When Cr4Sb3AsO16 (Fmmm) is calculated with r2SCAN+U, the magnetization M is 0.00 μ_B/atom.
When NaAl2 (Fd-3m) is calculated with DFT-r2SCAN, the magnetization M is 0.00 μ_B/atom.
When HgCr2O7 (C2) is calculated with r2SCAN+rVV10, the magnetization M is 0.00 μ_B/atom.
We ran DFT-HSE06 on tetragonal sodium thiophosphate and found that its magnetization M is 0.00 μ_B/atom.
When ZnGa2S4 (P21/m) is calculated with r2SCAN+rVV10, the magnetization M is 0.00 μ_B/atom.
When NaCaZn2Ge2 (P-3m1) is calculated with DFT-r2SCAN, the magnetization M is 0.00 μ_B/atom.
When KAcZr2O6 (Cm) is calculated with DFT-PBEsol, the magnetization M is 0.00 μ_B/atom.
When BiCuHgS3 (Pc) is calculated with r2SCAN+rVV10, the magnetization M is 0.00 μ_B/atom.
When Tl2PbGeI6 (R3) is calculated with optB86b-vdW, the magnetization M is 0.00 μ_B/atom.
We ran r2SCAN+rVV10 on SnGeSe2 (R-3m) and found that its magnetization M is 0.00 μ_B/atom.
We ran DFT-r2SCAN on Ba2Pd3O4Cl2 (I4/mmm) (remark: the magnetic order is undecided) and found that its magnetization M is 0.04 μ_B/atom.
When L12 LuAl3 (Pm-3m) is calculated with DFT-r2SCAN, the magnetization M is 0.00 μ_B/atom.
When NiPtSi2Se2 (Pm) is calculated with r2SCAN+rVV10, the magnetization M is 0.00 μ_B/atom.
We ran DFT-r2SCAN on Zr3Nb2Si3B (P6_3/mcm) and found that its magnetization M is 0.00 μ_B/atom.
We ran r2SCAN+rVV10 on CaZrF6 (calcium hexafluorozirconate) (Pmn2_1) and found that its magnetization M is 0.00 μ_B/atom.
We ran r2SCAN+rVV10 on Tl2AuTaTe4 (I-42m) and found that its magnetization M is 0.00 μ_B/atom.